Computed values

At the AM05+SOC level, L12 Co3Ti shows a net magnetic moment per f.u. of 2.70 μB.
At the r2SCAN+U level, Co2SrSbO6 [P312] (remark: the magnetic order is undecided) shows a total magnetic moment of 3.0 μB per formula unit.
According to DFT (r2SCAN), IrSi3P3 [R3m] has a magnetic moment of 0.00 μB per formula unit.
According to DFT (r2SCAN), LuPtGe [P-62m] has a net magnetic moment of 0.00 μB per formula unit.
According to hybrid DFT (HSE06), Rh3Fe4Zn4SbO16 [C2/m] has a total spin moment per formula unit of 0.00 μB.
At the PBE+U level, PbFe3SeO8 [Fdd2] (remark: another spin order may be lower) shows a net magnetic moment per f.u. of 4.00 μB.
According to DFT (r2SCAN), Ni2NbMgSb2 [P-4m2] has a net magnetic moment of 0.00 μB/formula unit.
At the r2SCAN+rVV10 level, Ba(OH)2·H2O [Imm2] shows a total magnetic moment of 0.00 μB/formula unit.
According to HSE06+D3, AlIn2AsSe3 [Cm] has a net magnetic moment of 0.00 μB/formula unit.
According to DFT (LDA), Ru2USi2 [I4/mmm] (remark: not the ground state) has a magnetic moment per formula unit of 1.29 μB.
At the DFT (r2SCAN) level, Mo2VSi6 [C222] shows a total magnetic moment of 0.00 μB per formula unit.
At the DFT (r2SCAN) level, Mn2VNa2O7 [P-1] (remark: another spin order may be lower) shows a total spin moment of 7.01 μB/formula unit.